DFT results

Ta2Pt3 [Immm, no. 71]
functional: LAK
density of states within about 0.2 eV of the Fermi level: 0.489 states/eV per atom

CdUO4 [Cmmm, no. 65]
functional: r2SCAN
mean electron effective mass: 12.00 electron masses

CsCu3S2 [P-3m1, no. 164]
functional: HSE06
electronic permittivity: 4.25
refractive index: 2.06
birefringence: 0.324
reflectance below the gap: 0.120
electronic polarisability: 19.5 Å³ per formula unit

CaTiPt2 [P4/mmm, no. 123]
functional: r2SCAN
states at the Fermi level per eV per atom of its element (Ca 3d): 0.38
states at the Fermi level per eV per atom of its element (Ti 3d): 1.13
states at the Fermi level per eV per atom of its element (Pt 5d): 0.26

Rb2TcBrCl5 [I4mm, no. 107]
functional: r2SCAN+rVV10 shifted to the HSE06 gap
onset of direct absorption at 1 per μm: 3.33 eV
theoretical onset above band gap: 0.18 eV
onset of direct absorption at 10 per μm: 3.37 eV
direct absorption at 589 nm: 0.00 per μm
efficiency of an ideal solar cell 0.5 μm thick by direct absorption: 2.0 %

CsMn2GeI8 [C2/m, no. 12]
functional: r2SCAN+U+rVV10
electrons per atom (filled shells, Ge 4p): 2.1
electrons per atom (filled shells, I 5p): 5.4
band centre from the Fermi level (filled shells, I 5p): -1.74 eV

Rh4NiPt5 [P3m1, no. 156], at the lattice parameters of Rh4NiCu5
functional: PBEsol
density of states within about 0.2 eV of the Fermi level: 1.594 states/eV per atom
spin polarisation near the Fermi level: -3.60 %
largest spin moment on one atom: 0.565 μB

LaMg3(110) (Fm-3m) on top of MgO(100) (Fm-3m)
functional: r2SCAN+rVV10
remark: this method failed a lab check: work of separation
work of separation: 0.71 J/m²

SrNiPdSn2 [I-4m2, no. 119]
functional: r2SCAN
states at the Fermi level per eV per atom of its element (Sr 4d): 0.48
states at the Fermi level per eV per atom of its element (Ni 3d): 0.79
states at the Fermi level per eV per atom of its element (Pd 4d): 0.28
states at the Fermi level per eV per atom of its element (Sn 5s): 0.053
states at the Fermi level per eV per atom of its element (Sn 5p): 0.50

LaYScMg [F-43m, no. 216]
functional: r2SCAN
electrons per atom (filled shells, Sc 3d): 1.6
band centre from the Fermi level (filled shells, Sc 3d): -0.89 eV

Ba3Sr5Mg [Imm2, no. 44]
functional: OFR2
density of states within about 0.4 eV of the Fermi level: 1.321 states/eV per atom

VW4Mo3 [Immm, no. 71]
functional: r2SCAN
permittivity at 633 nm (ε1): -1.3
permittivity at 633 nm (ε2): 28

Pb2CdSnTe4 [R3m, no. 160], ε_[0001] = +2%, uniaxial
functional: SevenNet-l3i5 (machine-learned potential)
lowest optical phonon at the zone centre (negative if imaginary): 22.92 cm⁻¹

ZrIr2SiGe [I4mm, no. 107], at the lattice parameters of ZrNi2SiGe
functional: TM
density of states within about 0.4 eV of the Fermi level: 0.320 states/eV per atom

Ag4Cu [C2/c]
functional: PET-MAD-S 1.6 (machine-learned potential)
formation energy: 0.07 eV per atom

NbSb3(PO4)6 [R3, no. 146]
functional: r2SCAN
elastic constant (C15): -6.6 GPa

SnGe4 [R3m, no. 160], at a pressure of 6 GPa
functional: r2SCAN
remark: without LO-TO splitting
highest zone-center phonon frequency: 306 cm⁻¹

Co2NiAl5 [I4mm, no. 107]
functional: EAM (force field)
remark: doubtful: it relaxed to a cell whose proportions differ from the given one's by over 8%
volume: 12.4 Å³ per atom

In24As7PO56 [C2, no. 5]
functional: r2SCAN
density: 7.03 g/cm³
energy above competing phases: 44 meV/atom
cohesive energy: 4.42 eV/atom

Pr2ThS5 [Pnma], at 600 K
functional: r2SCAN
cubic forces at classical thermal displacements percent of harmonic: 23
four phonon percent of heat carrying phonons scattering: 7
tunnelling percent of conductivity: 23

Ti6C5 [C2/m, no. 12]
functional: r2SCAN
interband ε2 (0.5 eV): 25
interband ε2 (0.75 eV): 25
interband ε2 (1 eV): 22
interband ε2 (1.25 eV): 16
interband ε2 (1.5 eV): 16
interband ε2 (2 eV): 19

CaScAlSiO6 [P21/c, no. 14]
functional: r2SCAN
rms displacement at 298 K (Al, a): 0.065 Å
rms displacement at 298 K (Al, b): 0.068 Å
rms displacement at 298 K (Al, c): 0.061 Å
rms displacement at 298 K (Si, a): 0.061 Å
rms displacement at 298 K (Si, b): 0.065 Å
rms displacement at 298 K (Si, c): 0.059 Å

MgHfN2 [I41/amd, no. 141], ε_[100] = +1.2%, uniaxial
functional: PET-OMat-S (machine-learned potential)
energy relative to the unstrained cell: 1.697 meV/atom
uniaxial stress, positive in tension: 3.998 GPa

SrAuZnGa2 [I-4m2, no. 119]
functional: PBEsol
formation energy: -0.48 eV per atom